First-principles data

Ba4(HF2)(PF6)3F4 in P-1 by hybrid DFT (HSE06) -> calculated least direct gap 8.54 eV, calculated band gap with spin-orbit coupling 8.53 eV
GeAs4Se7 in No. 164 by hybrid DFT (HSE06) -> calculated least direct gap 0.74 eV, calculated band gap with spin-orbit coupling 0.69 eV